Calculated properties

CrF5Rb2 (P4/mmm, #123); PET-OMat-S+D3(BJ) (machine-learned potential); unit cell volume (Z = 1): 154.9 Å³
CGa2GeMn4 (P-3m1, #164); r2SCAN; unit cell volume: 105.9 Å³; number of formula units Z: 1
AsCl6KRb2 (Fm-3m, #225); r2SCAN; cell volume: 1269 Å³; number of formula units Z: 4; volume per atom: 31.73 Å³
AlB2Ga2N5 (Cm, #8); r²SCAN+D3(BJ); volume of the unit cell (Z = 2): 175.0 Å³
TiMoGe4 (P4/mmm); PET-OMat-S (machine-learned potential); unit cell volume: 94.90 Å³; number of atoms in the cell: 6
C8Nb3Si5 (P3m1, #156); SevenNet-l3i5 (machine-learned potential); conventional cell volume: 189.8 Å³; number of formula units Z: 1; volume per atom: 11.86 Å³
Ce2O11Te4 (C2/c, #15); r²SCAN+U; conventional cell volume (68 atoms): 1074 Å³; volume per atom: 15.80 Å³
CN3Zr4 (P-3m1, #164); r²SCAN+D3(BJ)-ATM; cell volume (8 atoms): 97.92 Å³; volume per atom: 12.24 Å³
AlMo6Ru (Pm-3, #200); vdW-DF-cx; unit-cell volume: 121.2 Å³; number of atoms in the cell: 8
InP3 (R-3m, #166); WC; unit cell volume (hexagonal axes): 476.4 Å³; number of atoms in the cell: 24
CNORb (R3m, #160); WC; unit cell volume (hexagonal axes): 274.4 Å³; number of formula units Z: 3
AgBr2Cs (P4/nmm, #129); PBEsol+D3(BJ); unit cell volume: 256.6 Å³; number of atoms in the cell: 8
PtS8Sn2Ti (P2/m, #10); rev-vdW-DF2; unit cell volume (Z = 1): 254.9 Å³
InPdPtSc (F-43m, #216); mBEEF; unit cell volume: 277.3 Å³; number of atoms in the cell: 16
HfN5Y4 (I4/m, #87); GAM; unit cell volume (20 atoms): 283.5 Å³
Mn4Nb2O9 (P-3c1); BLYP; cell volume V: 362.7 Å³; number of formula units Z: 2; volume per atom: 12.09 Å³